Calculated properties

A (101̄0) slab of SrNiCu₂ (No. 166) (slab thickness = 3.6 Å) was studied in r2SCAN, where its surface energy equals 1.38 J/m2. Within r2SCAN, ScHf2Rh3 (P4/mmm) is found to have a plasma frequency of 5.86 eV, a rms Fermi velocity of 5.36 ×10⁵ m/s, a resistivity times mean free path of 8.17 ×10⁻¹⁶ Ω m², a lowest plasma frequency of 5.58 eV, a highest plasma frequency of 6.36 eV and a resistivity times mean free path along best axis of 7.79 ×10⁻¹⁶ Ω m². Ca₃MoN₃ (No. 63) was studied in r2SCAN+U and PBEsol+U, where its electronic permittivity equals 8.62, its ionic permittivity equals 11.9, its refractive index equals 2.94, its birefringence equals 0.157, its reflectance below the gap equals 0.242 and its electronic polarisability equals 19.6 Å³ per formula unit. ErNi2B2C (I4/mmm) was studied in r2SCAN, where its absorption of a small sphere in water (400 to 700 nm) equals 17 μm²/μm³ and its absorption of a small sphere in water (700 to 1350 nm) equals 6.5 μm²/μm³.